Crystal, Symmetry, Case, Functional, Remark, Δμ_tot [μB]
MgTi2O4, #88, "neutral oxygen vacancy (VO), O-rich regime", r²SCAN+U, -, 0.0
MgNi2O4, I41/a, "neutral Mg vacancy, Mg-rich", r²SCAN+U, -, -2
Mg2GeSiN4, #31, "neutral silicon vacancy (VSi), Si-rich regime", DFT (r2SCAN), "ends as another defect, in which one N atom has moved into the empty site", 0.0